Within r2SCAN+U, rhombohedral UPuO4 (space group #166) is found to have an energy above hull of 6 meV/atom and a density of 11.22 g/cm³.